Calculated properties

Crystal, Space group, Case, Theory, Result
AlGa3Sc5, "P63/mcm, hexagonal", -, DFT-r2SCAN, quadrupole coupling size (Al) 1.92 MHz; highest NQR line (Al) 0.576 MHz
CdPb3SeTe3, "Amm2, orthorhombic", -, DFT (LDA), lowest optical phonon at the zone centre (negative if imaginary) 29.63 cm⁻¹
Cu3Se2F2, P21/c, -, DFT-r2SCAN, bulk modulus 45 GPa
NH4Be(NH3)F3·NH3, "P212121, orthorhombic", -, r²SCAN+rVV10, mean Bader charge (Be) 1.77 e; mean Bader charge (N) -1.25 e; mean Bader charge (H) 0.46 e; mean Bader charge (F) -0.88 e
AgInSe2, R-3m, +0.75% uniaxial strain along [1-100], DFT-HSE06, "energy relative to the unstrained cell -2.921 meV/atom; uniaxial stress, positive in tension -0.461 GPa"
indium niobate, "Pnc2, orthorhombic", -, DFT-r2SCAN, refractive indices for light polarised (along a) 2.225; refractive indices for light polarised (along b) 2.244; refractive indices for light polarised (along c) 2.116
Rh5LaSbP2, "P4/mmm, tetragonal", -, DFT-r2SCAN, mean interband ε2 from 800 to 2500 nm 32
Ga6Au2Ca, "P4/mmm, tetragonal", -, DFT-r2SCAN, mean Bader charge (Ca) 1.47 e; mean Bader charge (Au) -1.04 e; mean Bader charge (Ga) 0.10 e
HgCu2SiTe2Se2, "C2, monoclinic", -, r²SCAN+rVV10, mean on site force constant (Cu) 66 N/m; mean on site force constant (Hg) 64 N/m; mean on site force constant (Si) 191 N/m; mean on site force constant (Te) 135 N/m; mean on site force constant (Se) 134 N/m
SnPb2Ba3S6, "C2, monoclinic", -, DFT-r2SCAN, lowest optical phonon at the zone centre (negative if imaginary) -39.24 cm⁻¹; mean electronic relative permittivity 6.799; long-wavelength refractive index (mean over directions) 2.607
Mo0.641W0.359S2, R3m, random alloy, DFT-HSE06, "gaps to the conduction edge at other points (near k = (0.18, 0.18, 0)) 1.53 eV"
AlCd2AgTe4, "I-42m, tetragonal", (001)-plane biaxial strain: +1.5%, DFT-r2SCAN, calculated band gap 1.33 eV